Computed values

Within r2SCAN+U, monoclinic Ni2CaO4 (No. 12) is found to have an absolute difference between majority- and minority-spin VBM energies of 0.88 eV and an E_CBM(opposite spin) − E_CBM of 1.48 eV. Within r2SCAN+U, orthorhombic PdNiFrF5 (No. 74) is found to have a largest sphere-integrated spin magnetisation of 1.74 Bohr magnetons, an average spin splitting within 1 eV below the valence band maximum of 0.023 eV, a splitting between spin-up and spin-down bands averaged over the bottom 1 eV of empty states of 0.036 eV and an energy difference E_non-AM − E_AM between the most stable non-altermagnetic and altermagnetic orders of 1.0 meV per magnetic atom.